DFT results

r2SCAN+DMFT at 600 K with a fixed double counting predicts that Ti6Fe15Si7 [R-3] (double counting: fixed, bands: r2scan, kelvin: 600) (remark: with mostly assumed scattering) has a paramagnet's power factor at 600 K by DMFT of 1.6 μW/(cm K²) and a paramagnet's electronic thermal conductivity at 600 K by DMFT of 0.9 W/(m K).